| compound | symmetry | case | method | result |
|---|---|---|---|---|
| C6NH6Br3 | P21/m | -1% biaxial strain in the (001) plane | r2SCAN+D3(BJ) | longest H–neighbour distance in the first coordination sphere 1.084 angstrom |
| CH4N2Se | P2_12_12 | at 2 GPa | HSE06+D3 | longest H–neighbour distance in the first coordination sphere 1.018 angstrom; relative volume variation -13.18 % |